Simulation summary

Calculations on Bi4Se4IBr2Cl (Cm) with optPBE-vdW yield a unit cell volume of 824.8 Å³, a number of formula units Z of 2 and a volume per atom of 34.36 Å³.

Calculations on SnGe4Pb (P3m1) with r2SCAN meta-GGA yield a unit cell volume (6 atoms) of 166.8 Å³ and a volume per atom of 27.80 Å³.

With DFT (PBEsol), we obtain for Y3RhIn3Ge2 (P-62m) a conventional cell volume (Z = 1) of 191.5 Å³ and a volume per atom of 21.28 Å³.

Calculations on Pr6Mg23C (Fm-3m) with r2SCAN meta-GGA yield a volume of the conventional unit cell of 3007 Å³ and a number of formula units Z of 4.

With r2SCAN+U+rVV10, we obtain for CrWCl6 (P-31m) a unit cell volume (Z = 1) of 199.7 Å³ and a volume per atom of 24.96 Å³.

Calculations on Sc2InGa3N6 (Pm) with MACE-MPA-0 (machine-learned potential) yield a unit-cell volume (Z = 1) of 130.7 Å³ and a volume per atom of 10.89 Å³.

Calculations on Hf2FeCu (Fm-3m) with r2SCAN meta-GGA yield a unit cell volume (Z = 4) of 259.9 Å³.

Calculations on ordered Ta0.5Nb0.5N (P3m1) with DFT-LDA yield a cell volume V (4 atoms) of 50.60 Å³ and a volume per atom of 12.65 Å³.

With EAM (force field), we obtain for MoCu3 (Fm-3m) a cell volume (Z = 4) of 216.6 Å³ and a volume per atom of 13.54 Å³.

Calculations on In2BSb3 (I-4m2) with r2SCAN meta-GGA yield a cell volume of 347.5 Å³ and a number of atoms in the cell of 12.

Calculations on LiYPdSi (F-43m) with MACE-MPA-0 (machine-learned potential) yield a unit cell volume of 270.2 Å³ and a number of formula units Z of 4.

Calculations on zircon ScVO4 with PET-MAD-S 1.6 (machine-learned potential) yield a unit cell volume (Z = 4) of 282.2 Å³.

With GFN1-xTB (tight binding), we obtain for hexagonal diamond Sn a volume of the unit cell (4 atoms) of 138.1 Å³ and a volume per atom of 34.52 Å³.

Calculations on PuGe3 (Pm-3m) with HSE06 hybrid DFT (remark: not the ground state) yield a cell volume V of 77.49 Å³ and a number of atoms in the cell of 4.

With HSE06 hybrid DFT, we obtain for Mn2TaMoO6 (R3) a unit cell volume (hexagonal axes, Z = 3) of 345.9 Å³.

With HSE06 hybrid DFT, we obtain for ScPdCuNi3 (R3m) a volume of the unit cell (hexagonal axes, Z = 3) of 232.4 Å³.